Computed values

| compound | symmetry | method | Re(ε) at 633 nm | ε_2 at 633 nm |
|---|---|---|---|---|
| Chevrel-phase Mo3S4 | - | DFT-r2SCAN | 11 | 13 |
| Al12Sr | I4/mmm | DFT-r2SCAN | -42 | 32 |
| Co2ErB2 | I4/mmm | DFT-r2SCAN | 1.9 | 17 |
| Nb4Ta3Zr | P4/mmm | DFT-r2SCAN | -5.7 | 9.9 |
| Au2CaSi2 | I4/mmm | DFT-r2SCAN | 1.8 | 9.5 |
| PtIr3Ca2Si4 | P-4m2 | DFT-r2SCAN | -9.6 | 15 |
| ordered Sr0.5Ca0.5RhN | P-4m2 | DFT-r2SCAN | -3.2 | 4.9 |
| Al9Rh2Sc3 | Immm | DFT-r2SCAN | 1.2 | 22 |
| AlPtPdBa | R3m | DFT-r2SCAN | -4.7 | 10 |
| In6HfY | P4/mmm | DFT-r2SCAN | -8.6 | 26 |
| SnGaInAg | Pmm2 | DFT-r2SCAN | -35 | 23 |
| Ni3As2 | Ibam | DFT-r2SCAN | -4.1 | 23 |